Simulation summary

formula	symmetry	case	theory	remark	magnetization M [μ_B/atom]
GdAg24AlRh6F48	P-1	-	r²SCAN	the magnetic order is undecided	0.09
trigonal Cr$_{2}$InAs$_{3}$	P$\bar{3}$m1	-	r2SCAN+rVV10	-	0.00
tetragonal Na$_{4}$OBr$_{2}$	I4/mmm	-	r²SCAN	-	0.00
BaCrS2	P4/nmm	(100) surface, 6.8 Å film	r²SCAN	-	1.00